DFT results

compound; space group; system; method; result
Nb₂SeS; #25; 2 + 2 superlattice; DFT (r2SCAN); cell volume per atom 16.7 Å³/atom
Ba₂ZnSi₃; #69; -; DFT (r2SCAN); "shortest Si–Si distance 2.39 Å; minimum zinc–silicon bond distance d_min 2.42 Å; minimum barium–silicon bond distance d_min 3.45 Å; minimum barium–zinc bond distance d_min 3.52 Å"